Computed values

* Mg2Cd4Ge3 (Immm), start: HSE06: G0W0 from HSE06 with spin-orbit coupling margin of the class by G0W0 0.14 eV, inversion energy by G0W0 (negative if inverted) -0.14 eV, lasting inversion energy by G0W0 -0.14 eV
* HgSe (P-3m1), start: HSE06: G0W0 from HSE06 with spin-orbit coupling margin of the class by G0W0 0.22 eV, inversion energy by G0W0 (negative if inverted) 0.22 eV
* SrIrIn (P4/nmm), start: HSE06: G0W0 from HSE06 with spin-orbit coupling margin of the class by G0W0 0.42 eV, inversion energy by G0W0 (negative if inverted) 0.42 eV, lasting inversion energy by G0W0 0.42 eV